Computed values

KAlTe2 (C2/c, monoclinic) by DFT-r2SCAN → cell volume (64 atoms) 2308 Å³
wurtzite gallium(III) nitride (P63mc, hexagonal) by DFT-PBEsol → volume of the unit cell 45.49 Å³, number of atoms in the cell 4
ScGaO3 (R-3, rhombohedral) by DFT-PBE → unit cell volume (hexagonal axes, Z = 6) 331.9 Å³
SrRhF6 (R-3) by DFT-r2SCAN → unit cell volume (hexagonal axes) 371.8 Å³, number of formula units Z 3
Ag2ReBr6 (R-3, rhombohedral) by r²SCAN+rVV10 → cell volume (hexagonal axes, 27 atoms) 711.5 Å³
CuAsTe (Pnma, orthorhombic) by DFT-HSE06 → conventional cell volume (12 atoms) 300.4 Å³
LaZnNb2O7Cl (P4/mmm, tetragonal) by DFT-PBEsol → volume of the unit cell (12 atoms) 175.3 Å³, volume per atom 14.61 Å³
C7H10N2O5 (P21, monoclinic) by r²SCAN+rVV10 → unit cell volume (Z = 2) 387.4 Å³, volume per atom 8.070 Å³
LiZnVO4 (lithium zinc vanadate) (I-4, tetragonal) by DFT-r2SCAN → cell volume (Z = 2) 179.2 Å³
W2Nb3C5 (P-6m2, hexagonal) by DFT (LDA) → conventional cell volume (10 atoms) 108.5 Å³
Tl2MnSnTe4 (I-42m, tetragonal) by DFT-HSE06 → volume of the unit cell 534.1 Å³, number of formula units Z 2
Mn2FeS4 (Imma) by DFT-r2SCAN → cell volume V (28 atoms) 519.7 Å³, volume per atom 18.56 Å³
Ir8Ni (Immm, orthorhombic) by DFT-HSE06 → conventional cell volume (18 atoms) 246.0 Å³, volume per atom 13.67 Å³
BeFe2PaO6 (P1) by r²SCAN+U → volume of the unit cell 111.7 Å³, number of formula units Z 1, volume per atom 11.17 Å³
YAl2 (yttrium dialuminide) (Fd-3m, cubic) by r²SCAN+D3 → cell volume (24 atoms) 476.9 Å³, volume per atom 19.87 Å³
Pd3Cu4Au (P4/mmm, tetragonal) by DFT-r2SCAN → unit cell volume 108.2 Å³, number of atoms in the cell 8